Calculated properties

According to r2SCAN+rVV10, amorphous Ge34Sb13S30Te23 (remark: a learned potential made the glass; this method failed its lab check; its conductivities tend to be low) has a κAF at 600 K of 0.181 W m⁻¹ K⁻¹. At the r2SCAN+rVV10 level, SrIn2Se4 in Cccm (at 300 K) shows a percentage ratio of third-order to harmonic forces under classical thermal sampling of 19, a percentage contribution of four-phonon processes to the scattering of heat-carrying phonons of 8 and a percentage of κ_lat carried by phonon coherences of 6. According to r2SCAN + spin-orbit coupling, conduction electrons in TaRuAs in #216 (remark: The undoped crystal's own electrons and holes change the coefficient by 10 μV/K or more up to 10¹⁸ per cm³ at 900 K, and the second set's often at heavier doping and lower temperature too. Those values hang on the gap, and on giving electrons and holes the same relaxation time. r2SCAN usually makes a gap too narrow. HSE06 gives these bands a gap of 1.32 eV) has a Seebeck coefficient at 300 K and a carrier concentration of 1e+18 cm⁻³ of -453 μV/K, a Seebeck coefficient at 300 K and a carrier concentration of 1e+19 cm⁻³ of -261 μV/K, a Seebeck coefficient at 300 K and a carrier concentration of 1e+20 cm⁻³ of -103 μV/K and a Seebeck coefficient at 300 K and a carrier concentration of 1e+21 cm⁻³ of -51 μV/K. At the r2SCAN+rVV10 level, a neutral tellurium vacancy defect in CuGa3As2Te2 in #115 shows a vacancy-induced Δμ_tot of 0.36 Bohr magnetons. At the DFT (r2SCAN) level, Y2FeSn4 in Amm2 shows a shear elastic modulus of 28 GPa and an elastic modulus of 74 GPa. According to r2SCAN+U, Na3Ni2FeO6 in C2/m has a distance to the convex hull of 11 meV/atom and a crystallographic density Dx of 4.63 g/cm3. At the r2SCAN+rVV10 level, amorphous Si64Ge36 oxide (remark: a learned potential made the glass) shows an average Born dynamical charge of germanium of 3.21 e, an average Born dynamical charge of oxygen of -1.61 e and an average Born dynamical charge of silicon of 3.25 e. At the PET-OMat-S (machine-learned potential) level, YZrIr2Al in I-4m2 (+2.4% uniaxial strain along [001]) shows a wavenumber of the lowest-lying optical phonon at the Brillouin zone centre (negative if imaginary) of 88.64 1/cm. At the r2SCAN with HSE06 band edges level, a calcium vacancy defect in beta-Ca3Al2N4 (Wyck. 4e, frac. coords 0 0.1 0.25, defect's lowest-energy growth limit) shows a ΔHf (EF = E_VBM + Eg/2) of 1.39 eV. According to r2SCAN+U+rVV10, AgMnSbO4F2 in #2 has a cell volume per atom of 12 Å³/atom. According to DFT (r2SCAN), the vacancy–magnesium complex (Vac_O–Mg_Zn) in InGaZnO4 in #10 (compositionally ordered alloy) has a metastable (+1/+2) thermodynamic transition level above the valence band edge of 1.60 eV and a metastable (0/+1) thermodynamic transition level above the valence band edge of 1.48 eV. According to r2SCAN+rVV10, Ag2ZnSiTe4 in #121 (temperature: 300) has a lattice thermal conductivity along the c axis at 300 K (BTE, r2SCAN) of 0.92 W m⁻¹ K⁻¹. According to DFT-PBEsol, MgHfPd2 in #225 has a C44 of 60.67 GPa, a ν (Hill average) of 0.360, a longitudinal wave velocity of the polycrystalline aggregate of 4.420 km s⁻¹, a polycrystalline transverse sound velocity of 2.067 km s⁻¹ and a Debye temperature ΘD from the average sound velocity of 271.4 K. According to r2SCAN+rVV10, AgBi2SbTe4 in P2/m has a Bader partial charge averaged over Ag sites of 0.20 e, a Bader partial charge averaged over Bi sites of 0.57 e, a Bader partial charge averaged over Sb sites of 0.35 e and a Bader partial charge averaged over Te sites of -0.42 e. At the r2SCAN+rVV10 level, Nb3Mn2FeSi3 in #38 (remark: the magnetic order is undecided) shows a maximum atomic magnetic moment μ_max of 2.76 Bohr magnetons, a Js of 0.23 T, an unsigned degree of spin polarisation at EF of 7 % and an E(lowest non-FM order) − E(FM) of -159 meV per magnetic atom. According to DFT (r2SCAN), Pt2B in #225 has an average Bader volume per Pt atom of 16.3 Å^3 and an average Bader volume per B atom of 6.2 Å^3.